First-principles data

CaCr2O7 (calcium bichromate) (space group P2_1, No. 4) was studied in r2SCAN meta-GGA, where its total magnetic moment equals 0.00 μB per formula unit. Within DFT (PBEsol), CuTmLi3O4 (space group P-1, No. 2) (remark: 4f moments left out) is found to have a total magnetic moment of 0.00 μB per formula unit. ScZrV2Sb2 (space group I4mm) was studied in r2SCAN meta-GGA, where its total magnetic moment equals 0.00 μB per formula unit. Within r2SCAN meta-GGA, Co3BeSi4 (space group R3) is found to have a total magnetic moment of 0.00 μB per formula unit. LaAl3 (lanthanum trialuminide) (space group Pm-3m, No. 221) was studied in r2SCAN meta-GGA, where its total magnetic moment equals 0.00 μB per formula unit. Within AM05, FeZnSn2O6 (space group R3) (remark: another spin order may be lower) is found to have a total magnetic moment of 4.10 μB per formula unit. Au3PdBa8 (space group R-3m, No. 166) was studied in r²SCAN+rVV10, where its total magnetic moment equals 1.19 μB per formula unit. MoZrHf2O8 (space group Pmm2, No. 25) was studied in DFT (PBE) (remark: another spin order may be lower), where its total magnetic moment equals 2.00 μB per formula unit.